hexagonal Li8HfO6 [P63cm] | DFT-r2SCAN | unit cell volume 296.1 Å³ | number of formula units Z 2
Ba2CdSe3 [Pnma] | DFT-r2SCAN | unit cell volume (24 atoms) 760.8 Å³ | volume per atom 31.70 Å³
orthorhombic AuCu4Sn3 [Pmm2] | DFT-r2SCAN | unit cell volume (Z = 1) 144.2 Å³
monoclinic HfNiSi2 [P21/m] | PET-OMat-S (machine-learned potential) | unit cell volume (8 atoms) 115.6 Å³ | volume per atom 14.45 Å³
monoclinic CsNaMg2Sb2 [C2/m] | SevenNet-0 (machine-learned potential) | unit cell volume (12 atoms) 404.8 Å³ | volume per atom 33.74 Å³
rhombohedral LaPd4Al3 [R-3m] | PET-OMat-S (machine-learned potential) | unit cell volume (hexagonal axes, Z = 3) 431.6 Å³
BaIr2Ga5 [C2/m] | DFT-r2SCAN | unit cell volume 328.0 Å³ | number of formula units Z 2
monoclinic CuVMoO6 [C2/m] | r2SCAN+U+rVV10 | unit cell volume 410.4 Å³ | number of formula units Z 4